- Pa2Co6B [Fm-3m]: r2SCAN meta-GGA unit cell volume 451.4 Å³, number of atoms in the cell 36, volume per atom 12.54 Å³
- GaSbSeTe2 [R3m, rhombohedral]: PBE+D3(BJ) unit cell volume (hexagonal axes, Z = 3) 405.5 Å³, volume per atom 27.03 Å³
- ordered In0.75Al0.25Bi [P-4m2, tetragonal]: r2SCAN meta-GGA unit cell volume (8 atoms) 295.3 Å³
- GeTeSe [P21/m, monoclinic]: rev-vdW-DF2 unit cell volume (Z = 2) 162.2 Å³
- Gd4C2I5 [Immm, orthorhombic]: r2SCAN meta-GGA unit cell volume 688.6 Å³, number of formula units Z 2
- Cs2AgPbBr6 [I4/m, tetragonal]: vdW-DF3-opt1 unit cell volume 689.3 Å³, number of atoms in the cell 20
- RbGeF3 [P21/m, monoclinic]: r2SCAN meta-GGA unit cell volume 197.7 Å³, number of formula units Z 2
- ZnNi2F6 [P42/mnm]: r2SCAN meta-GGA unit cell volume (18 atoms) 201.6 Å³